Calculated properties

Calculations on Be2SiS4 (Pmn21) with r2SCAN+rVV10 yield a magnetic moment of 0.00 μB per formula unit. Calculations on orthorhombic SrCr₂Se₄ (Imma, #74) with r²SCAN yield a magnetic moment of 6.00 μB per formula unit. With r²SCAN, we obtain for tetragonal YAu₂Be₂ (I4/mmm, #139) a magnetic moment of 0.00 μB per formula unit. With r²SCAN, we obtain for cubic Y₄InTe₃ (Pm3̄m, #221) a magnetic moment of 0.00 μB per formula unit.